r2SCAN shifted to the HSE06 gap gives AgScP2O7 (C2) a long-wavelength index of refraction of 1.73, a high-frequency relative permittivity of 3.01, an index of refraction n for 589 nm light of 1.75, a long-wavelength birefringence of 0.022, a birefringence at a wavelength of 589 nm of 0.023 and a ν_d of 56. r2SCAN shifted to the HSE06 gap gives cubic WO3 a long-wavelength index of refraction of 2.59, a high-frequency relative permittivity of 6.72, an index of refraction n for 589 nm light of 2.92, a threshold energy for direct absorption of 1 per micrometer of 2.81 eV, a computed excess of the optical onset over the energy gap of 1.10 eV and a threshold energy for direct absorption of 10 per micrometer of 2.85 eV. Measurements on WO3 (P21/c) find a refractive index of 2.3 and an electronic permittivity of 5 (300 K). r2SCAN+rVV10 shifted to the HSE06 gap predicts that triclinic C26H34N2O4S4 (P-1) has a long-wavelength index of refraction of 1.99, a high-frequency relative permittivity of 3.95, an index of refraction n for 589 nm light of 2.30, a long-wavelength birefringence of 0.613, a birefringence at a wavelength of 589 nm of 1.988 and a threshold energy for direct absorption of 1 per micrometer of 1.86 eV. r2SCAN+U shifted to the HSE06 gap gives trigonal CsFe(SeO4)2 (P-3m1) a long-wavelength index of refraction of 1.71, a high-frequency relative permittivity of 2.93, an index of refraction n for 589 nm light of 1.75, a long-wavelength birefringence of 0.008, a birefringence at a wavelength of 589 nm of 0.013 and a ν_d of 21. r2SCAN+rVV10 shifted to the HSE06 gap gives rhombohedral Y2GeBr2 (R-3m) a long-wavelength index of refraction of 3.27, a high-frequency relative permittivity of 10.7, an index of refraction n for 589 nm light of 2.54, a long-wavelength birefringence of 0.879, a birefringence at a wavelength of 589 nm of 0.763 and a threshold energy for direct absorption of 1 per micrometer of 1.03 eV. r2SCAN shifted to the HSE06 gap gives orthorhombic BaCuCmS3 (Cmcm) a long-wavelength index of refraction of 2.47, a high-frequency relative permittivity of 6.12, an index of refraction n for 589 nm light of 2.64, a long-wavelength birefringence of 0.100, a birefringence at a wavelength of 589 nm of 0.121 and a threshold energy for direct absorption of 1 per micrometer of 2.71 eV. r2SCAN shifted to the HSE06 gap predicts that orthorhombic LiSrCeS3 (Pnma) has a long-wavelength index of refraction of 2.18, a high-frequency relative permittivity of 4.73, an index of refraction n for 589 nm light of 2.25, a long-wavelength birefringence of 0.017, a birefringence at a wavelength of 589 nm of 0.022 and a threshold energy for direct absorption of 1 per micrometer of 2.81 eV. r2SCAN shifted to the HSE06 gap gives Na2TlInS4 (P2/m) a long-wavelength index of refraction of 2.50, a high-frequency relative permittivity of 6.26, an index of refraction n for 589 nm light of 2.77, a long-wavelength birefringence of 0.147, a birefringence at a wavelength of 589 nm of 0.229 and a threshold energy for direct absorption of 1 per micrometer of 2.20 eV. r2SCAN shifted to the HSE06 gap predicts that Li2PbGeS4 (I-42m) has a long-wavelength index of refraction of 2.56, a high-frequency relative permittivity of 6.55, an index of refraction n for 589 nm light of 2.78, a long-wavelength birefringence of 0.008, a birefringence at a wavelength of 589 nm of 0.016 and a ν_d of 8.5. r2SCAN+U shifted to the HSE06 gap predicts that stibivanite-2M (VSb2O5) has a long-wavelength index of refraction of 2.08, a high-frequency relative permittivity of 4.32, an index of refraction n for 589 nm light of 2.14, a long-wavelength birefringence of 0.033, a birefringence at a wavelength of 589 nm of 0.031 and a ν_d of 24. r2SCAN+rVV10 shifted to the HSE06 gap gives trigonal Hg3SnTe2F6 (P-3m1) a long-wavelength index of refraction of 2.30, a high-frequency relative permittivity of 5.30, an index of refraction n for 589 nm light of 2.49, a long-wavelength birefringence of 0.100, a birefringence at a wavelength of 589 nm of 0.119 and a ν_d of 8.9. r2SCAN+rVV10 shifted to the HSE06 gap predicts that monoclinic NaAg2GeF8 (P2/m) has a long-wavelength index of refraction of 1.92, a high-frequency relative permittivity of 3.69, an index of refraction n for 589 nm light of 1.27, a long-wavelength birefringence of 0.985, a birefringence at a wavelength of 589 nm of 0.956 and a threshold energy for direct absorption of 1 per micrometer of 1.28 eV. r2SCAN+rVV10 shifted to the HSE06 gap gives rhombohedral CsRb4CuSb2 (R-3m) a long-wavelength index of refraction of 2.52, a high-frequency relative permittivity of 6.38, an index of refraction n for 589 nm light of 3.39, a long-wavelength birefringence of 0.346, a birefringence at a wavelength of 589 nm of 0.908 and a threshold energy for direct absorption of 1 per micrometer of 1.96 eV. r2SCAN shifted to the HSE06 gap predicts that orthorhombic K3TlF4 (Amm2) has a long-wavelength index of refraction of 1.60, a high-frequency relative permittivity of 2.55, an index of refraction n for 589 nm light of 1.62, a long-wavelength birefringence of 0.002, a birefringence at a wavelength of 589 nm of 0.002 and a ν_d of 30. r2SCAN shifted to the HSE06 gap gives monoclinic CrON (C2/m) a long-wavelength index of refraction of 3.70, a high-frequency relative permittivity of 13.7, an index of refraction n for 589 nm light of 4.16 and a long-wavelength birefringence of 0.592. r2SCAN+rVV10 shifted to the HSE06 gap gives Tl2MnNp2Se6 (C2/m) a long-wavelength index of refraction of 2.73, a high-frequency relative permittivity of 7.48, an index of refraction n for 589 nm light of 3.09, a long-wavelength birefringence of 0.096, a birefringence at a wavelength of 589 nm of 0.287 and a threshold energy for direct absorption of 1 per micrometer of 1.70 eV. r2SCAN+rVV10 shifted to the HSE06 gap gives CsLi2Cl2F (Cmcm) a long-wavelength index of refraction of 1.55, a high-frequency relative permittivity of 2.40, an index of refraction n for 589 nm light of 1.56, a long-wavelength birefringence of 0.010, a birefringence at a wavelength of 589 nm of 0.011 and a ν_d of 54. r2SCAN+rVV10 shifted to the HSE06 gap gives monoclinic C9H4MnN2O4 (P2_1/c) a long-wavelength index of refraction of 1.84, a high-frequency relative permittivity of 3.38, an index of refraction n for 589 nm light of 1.89, a long-wavelength birefringence of 0.333, a birefringence at a wavelength of 589 nm of 0.381 and a ν_d of 23. r2SCAN+rVV10 shifted to the HSE06 gap gives monoclinic C17H14ClNO (P2_1) a long-wavelength index of refraction of 1.78, a high-frequency relative permittivity of 3.18, an index of refraction n for 589 nm light of 1.84, a long-wavelength birefringence of 0.369, a birefringence at a wavelength of 589 nm of 0.427 and a ν_d of 19. r2SCAN+rVV10 shifted to the HSE06 gap gives Cs2AgCmBr6 (Fm-3m) a long-wavelength index of refraction of 1.80, a high-frequency relative permittivity of 3.22, an index of refraction n for 589 nm light of 1.83, a ν_d of 37, a threshold energy for direct absorption of 1 per micrometer of 5.03 eV and a computed excess of the optical onset over the energy gap of 0.88 eV. r2SCAN shifted to the HSE06 gap predicts that rhombohedral AcH3F6 (R3m) has a long-wavelength index of refraction of 1.39, a high-frequency relative permittivity of 1.94, an index of refraction n for 589 nm light of 1.40, a long-wavelength birefringence of 0.009, a birefringence at a wavelength of 589 nm of 0.009 and a ν_d of 110. r2SCAN shifted to the HSE06 gap gives rhombohedral Pb2O3 (R-3) a long-wavelength index of refraction of 2.27, a high-frequency relative permittivity of 5.14, an index of refraction n for 589 nm light of 2.43, a long-wavelength birefringence of 0.083, a birefringence at a wavelength of 589 nm of 0.064 and a ν_d of 8.7. r2SCAN+rVV10 shifted to the HSE06 gap predicts that triclinic C8H7CoN3OS2 (P-1) has a long-wavelength index of refraction of 1.83, a high-frequency relative permittivity of 3.34, an index of refraction n for 589 nm light of 1.88, a long-wavelength birefringence of 0.325, a birefringence at a wavelength of 589 nm of 0.363 and a ν_d of 23. r2SCAN shifted to the HSE06 gap gives monoclinic PbSnV2O8 (C2/m) a long-wavelength index of refraction of 2.03, a high-frequency relative permittivity of 4.14, an index of refraction n for 589 nm light of 2.10, a long-wavelength birefringence of 0.126, a birefringence at a wavelength of 589 nm of 0.135 and a ν_d of 23. r2SCAN+rVV10 shifted to the HSE06 gap gives triclinic C28H24Cd2N6O12 (P-1) a long-wavelength index of refraction of 1.85, a high-frequency relative permittivity of 3.41, an index of refraction n for 589 nm light of 1.92, a long-wavelength birefringence of 0.516, a birefringence at a wavelength of 589 nm of 0.615 and a ν_d of 15. r2SCAN shifted to the HSE06 gap gives monoclinic AgGa2O2(AsO4) (C2/c) a long-wavelength index of refraction of 1.79, a high-frequency relative permittivity of 3.20, an index of refraction n for 589 nm light of 1.82, a long-wavelength birefringence of 0.032, a birefringence at a wavelength of 589 nm of 0.031 and a ν_d of 38. r2SCAN+U shifted to the HSE06 gap predicts that triclinic Mn3Fe2Ti(PO4)6 (P1) has a long-wavelength index of refraction of 1.91, a high-frequency relative permittivity of 3.65, an index of refraction n for 589 nm light of 2.09, a long-wavelength birefringence of 0.047, a birefringence at a wavelength of 589 nm of 0.230 and a threshold energy for direct absorption of 1 per micrometer of 2.32 eV. r2SCAN+rVV10 shifted to the HSE06 gap predicts that monoclinic Rb2PmDySe4 (P2/m) has a long-wavelength index of refraction of 2.28, a high-frequency relative permittivity of 5.19, an index of refraction n for 589 nm light of 2.43, a long-wavelength birefringence of 0.117, a birefringence at a wavelength of 589 nm of 0.165 and a threshold energy for direct absorption of 1 per micrometer of 3.28 eV. r2SCAN shifted to the HSE06 gap gives monoclinic MnTiVSe2S2 (Cm) a long-wavelength index of refraction of 3.71, a high-frequency relative permittivity of 13.8, an index of refraction n for 589 nm light of 3.56, a long-wavelength birefringence of 0.469, a birefringence at a wavelength of 589 nm of 0.527 and a threshold energy for direct absorption of 1 per micrometer of 1.06 eV. r2SCAN+rVV10 shifted to the HSE06 gap gives triclinic Na2C6O4Br2·4H2O (P-1) a long-wavelength index of refraction of 1.82, a high-frequency relative permittivity of 3.30, an index of refraction n for 589 nm light of 1.93, a long-wavelength birefringence of 0.496, a birefringence at a wavelength of 589 nm of 0.645 and a threshold energy for direct absorption of 1 per micrometer of 2.38 eV. r2SCAN+rVV10 shifted to the HSE06 gap gives C8H5FO4 (P21/m) a long-wavelength index of refraction of 1.75, a high-frequency relative permittivity of 3.08, an index of refraction n for 589 nm light of 1.81, a long-wavelength birefringence of 0.443, a birefringence at a wavelength of 589 nm of 0.498 and a ν_d of 18. r2SCAN+rVV10 shifted to the HSE06 gap gives rhombohedral NaAuI2 (R-3m) a long-wavelength index of refraction of 1.92, a high-frequency relative permittivity of 3.67, an index of refraction n for 589 nm light of 1.98, a long-wavelength birefringence of 0.387, a birefringence at a wavelength of 589 nm of 0.439 and a ν_d of 21.